With r²SCAN, we obtain for InBiTa2O8 (indium bismuth tantalum oxide) (#2) a cell volume V of 306.0 Å³ and a number of atoms in the cell of 24.
Calculations on theta-Ga2Cu with CHGNet 0.3.0 (machine-learned potential) yield a volume of the unit cell (Z = 1) of 48.84 Å³ and a volume per atom of 16.28 Å³.
Calculations on Zr6InGa (P4/mmm) with r²SCAN yield a volume of the conventional unit cell of 171.0 Å³ and a number of formula units Z of 1.
Calculations on CsKRbBiF6 (R3) with rMS-RPBEl yield a conventional cell volume (hexagonal axes, Z = 3) of 727.2 Å³.
With PET-OMat-S (machine-learned potential), we obtain for FeCo5Al4 intermetallic (#123) a cell volume V of 116.1 Å³, a number of atoms in the cell of 10 and a volume per atom of 11.61 Å³.
With r²SCAN, we obtain for Na6Au2O (sodium gold oxide) (#225) a unit-cell volume of 803.2 Å³, a number of formula units Z of 4 and a volume per atom of 22.31 Å³.
Calculations on Cd2ZnPbSe2Te2 (#8) with LDA yield a unit cell volume of 461.7 Å³, a number of formula units Z of 2 and a volume per atom of 28.85 Å³.
With r2SCAN+SOC, we obtain for ordered In0.8Al0.2Sb (#160) a volume of the unit cell (hexagonal axes) of 1020 Å³, a number of atoms in the cell of 30 and a volume per atom of 33.99 Å³.
Calculations on Y6PtTe5 (yttrium platinum telluride) (#12) with r2SCAN+rVV10 yield a unit cell volume of 696.2 Å³ and a number of atoms in the cell of 24.
With LDA, we obtain for ordered In0.5Ga0.5S (#46) a cell volume (16 atoms) of 358.6 Å³.
With LDA, we obtain for BaFe2S4 (barium iron sulfide) (#87) a unit-cell volume of 262.0 Å³, a number of formula units Z of 2 and a volume per atom of 18.71 Å³.
With r²SCAN, we obtain for V5Ru6Zn intermetallic (#65) a volume of the unit cell of 318.5 Å³ and a number of formula units Z of 2.